Computed values

With r2SCAN + spin-orbit coupling, we obtain for CrRh₆Ir (P4/mmm) a chromium orbital moment m_orb for S ∥ a of 0.048 Bohr magnetons.

Calculations on Y₃Cu₃Zn₈ (Immm) with DFT-r2SCAN yield an imaginary part of the dielectric constant due to interband transitions at 0.5 eV of 90, an imaginary part of the dielectric constant due to interband transitions at 0.75 eV of 67, an imaginary part of the dielectric constant due to interband transitions at 1 eV of 47, an imaginary part of the dielectric constant due to interband transitions at 1.25 eV of 37, an imaginary part of the dielectric constant due to interband transitions at 1.5 eV of 27 and an imaginary part of the dielectric constant due to interband transitions at 2 eV of 16.

Calculations on PbTi2O5 (Pmmn) with DFT-PBEsol yield a cell volume per atom of 13.7 Å^3/atom.

With HSE06 + spin-orbit coupling, we obtain for free carriers (electrons) in Ca₂RuH₆ (Fm3̄m) a Seebeck coefficient at 300 K and a carrier concentration of 1e+18 cm⁻³ of -542 μV K⁻¹, a Seebeck coefficient at 300 K and a carrier concentration of 1e+19 cm⁻³ of -345 μV K⁻¹, a Seebeck coefficient at 300 K and a carrier concentration of 1e+20 cm⁻³ of -161 μV K⁻¹ and a Seebeck coefficient at 300 K and a carrier concentration of 1e+21 cm⁻³ of -45 μV K⁻¹.

With DFT-r2SCAN, we obtain for BaTaH₇ (P2₁) an electron effective mass along the b axis of 0.72 m_e, an electron effective mass at 7° from the normal to the bc plane of 1.1 m_e and an electron mass 7° off the c-axis of 1.8 m_e.

Calculations on holes in K₃LiP₂O₇ (C222₁) with r2SCAN + spin-orbit coupling (remark: The holes are so heavy that they may hop rather than move in bands, which the calculation assumes) yield a peak relaxation-time-normalized power factor at 300 K of 5.7 ×10¹⁰ W/(m K² s), a peak relaxation-time-normalized power factor at 600 K of 5.4 ×10¹⁰ W/(m K² s) and a peak relaxation-time-normalized power factor at 900 K of 4.6 ×10¹⁰ W/(m K² s).

Calculations on V3Co (Pm-3n) (at 300 K) with DFT-r2SCAN yield a cubic anharmonic force as a percentage of the harmonic force at classical thermal displacements of 9, a percent of heat-carrying phonon scattering due to four-phonon processes of 12 and a coherences' conductivity κC as a percentage of total lattice thermal conductivity of 1.

Calculations on RbOsOCl4 (C2/m) with r2SCAN+rVV10 yield a magnitude of e²qQ/h at the O site of 3.40 MHz and a maximum oxygen nuclear quadrupole resonance (NQR) frequency of 1.02 MHz.

Calculations on the point defect Va_Cu in chalcopyrite copper aluminum telluride with a hydrogen-like model (on r2SCAN+rVV10's band mass) (remark: a hydrogen-like estimate) yield an EA − EV of 0.06 eV and a trap depth of the deepest defect level, relative to the nearest band edge of 0.06 eV.

With DFT-r2SCAN, we obtain for Pd₅Pt₆Ga (Immm) a lightness in the CIE L*a*b* color space of 88, a CIELAB a* of 0.00, a CIELAB yellow-blue coordinate b* of 5 and a CIELAB chroma C* of 5.

Calculations on AgOsCl₅ (C2/c) with r2SCAN+rVV10 yield a magnetization M of 0.00 μ_B/atom.

With r2SCAN+rVV10, we obtain for amorphous Bi60Zr40 oxide (remark: a learned potential made the glass) a density ρ of 7.411 g/cm³, a Young modulus of 67.506 GPa, a mean coordination of the cations of 5.595, a mean bond length ⟨d⟩ of 2.211 Å and a formation energy of -2.335 eV atom⁻¹.